compound	space group	functional	result
Ba₃Ga₂Sn₇	P2/m	DFT-r2SCAN	interband ε2 at 3 eV 15; interband ε2 at 5 eV 4.3
CsMo₃Te₃	P6₃/m	r2SCAN+rVV10	interband ε2 at 0.5 eV 0.00; interband ε2 at 0.75 eV 0.18; interband ε2 at 1 eV 0.12; interband ε2 at 1.25 eV 1.9; interband ε2 at 1.5 eV 4.9; interband ε2 at 2 eV 6.5
La₂Ir₄CuGa₃	P4̄m2	DFT-r2SCAN	interband ε2 at 3 eV 14; interband ε2 at 5 eV 6.8
RhPt2Au	R-3m	DFT-r2SCAN	interband ε2 at 0.5 eV 100; interband ε2 at 0.75 eV 78; interband ε2 at 1 eV 57; interband ε2 at 1.25 eV 36; interband ε2 at 1.5 eV 31; interband ε2 at 2 eV 22
YRh6Ge3Si	P-6m2	DFT-r2SCAN	interband ε2 at 3 eV 15; interband ε2 at 5 eV 9.3
Nb12MoIn3	Pmmm	DFT-r2SCAN	interband ε2 at 3 eV 17; interband ε2 at 5 eV 11
Ni2Ge	Pmmn	DFT-r2SCAN	interband ε2 at 3 eV 9.5; interband ε2 at 5 eV 9.4
Hf₂RhGa₂	C2/m	DFT-r2SCAN	interband ε2 at 3 eV 12; interband ε2 at 5 eV 9.5
AuSc₆Se₅	C2/m	DFT-r2SCAN	interband ε2 at 3 eV 2.6; interband ε2 at 5 eV 8.2
Y₂Ni₃RuGe₄	P4̄m2	DFT-r2SCAN	interband ε2 at 0.5 eV 52; interband ε2 at 0.75 eV 51; interband ε2 at 1 eV 34; interband ε2 at 1.25 eV 28; interband ε2 at 1.5 eV 24; interband ε2 at 2 eV 14
Sr₂MgAu₄Al₃	P4̄m2	DFT-r2SCAN	interband ε2 at 0.5 eV 111; interband ε2 at 0.75 eV 48; interband ε2 at 1 eV 35; interband ε2 at 1.25 eV 28; interband ε2 at 1.5 eV 27; interband ε2 at 2 eV 14
BaAgGe₂	Cmcm	DFT-r2SCAN	interband ε2 at 0.5 eV 4.8; interband ε2 at 0.75 eV 5.9; interband ε2 at 1 eV 11; interband ε2 at 1.25 eV 18; interband ε2 at 1.5 eV 21; interband ε2 at 2 eV 14